compound, symmetry, functional, remark, result
a-Ge0.05Sb0.32Se0.63, -, r²SCAN+rVV10, a learned potential made the glass, vibrational entropy at 300 K 5.30 k_B per atom; vibrational zero-point energy 22.9 meV per atom
W2VSe4S2, P3m1, r²SCAN+rVV10, -, energy above the hull (EAH) 52 meV per atom; atomization energy per atom 5.04 eV per atom; density of states at the Fermi level 0.11 per eV per atom; bare electronic specific heat coefficient γ 2.34 mJ/(mol K²); density 7.27 g/cm3; formation energy with SOC -0.728 eV per atom